Formula & Space group & Theory & Result \\
\hline
PtMo & P$\bar{6}$m2 & HSE & volume of the unit cell (Z = 1) 30.06 Å³ \\
Hg$_2$Zn$_2$MgTe$_5$ & Cm & GGA-PBEsol & unit cell volume (20 atoms) 630.2 Å³ \\
Th5Rh2 & C2/c & r²SCAN & cell volume (Z = 4) 785.7 Å³; volume per atom 28.06 Å³ \\
In$_7$P$_2$As$_4$Sb & R3m & PET-OMAD-S (machine-learned potential) & unit cell volume (hexagonal axes) 1186 Å³; number of atoms in the cell 42; volume per atom 28.25 Å³ \\
RuPtAl2 & P21 & r²SCAN & unit-cell volume (8 atoms) 113.2 Å³ \\
Co$_3$Nb$_4$ & P6/mmm & PET-OMat-S (machine-learned potential) & unit-cell volume (Z = 1) 103.4 Å³; volume per atom 14.78 Å³ \\
wurtzite MgS & - & HSE & cell volume V (Z = 2) 90.75 Å³ \\
OsTeSe & P2$_1$3 & r2SCAN+rVV10 & conventional cell volume 237.8 Å³; number of atoms in the cell 12; volume per atom 19.82 Å³ \\
dhcp Co & P63/mmc & PET-OMat-S (machine-learned potential) & cell volume (4 atoms) 43.39 Å³ \\
PdS2Cl2 & C2/m & rVV10 & unit cell volume (10 atoms) 212.6 Å³ \\
Sc6Se3Te2O & C2/m & HSE & conventional cell volume 491.6 Å³; number of formula units Z 2 \\
TcCaBa$_2$O$_6$ & I4/m & r²SCAN & unit cell volume 291.7 Å³; number of formula units Z 2 \\